DFT results

Calculations on SnScSe3 (space group P-31m) (start: r²SCAN, carriers: holes) with G0W0 from r2SCAN yield a G0W0 hole effective mass along the lightest direction of 0.90 m₀, a one-shot GW effective mass of holes in the heaviest direction of 1.44 m₀, an assured valence-band density of states effective mass in the G0W0 approximation of 3.68 m₀, a hole Fermi-surface complexity factor from one-shot GW of 5.4 and an assured hole Fermi-surface complexity factor N_v*K* at the G₀W₀ level of 5.4.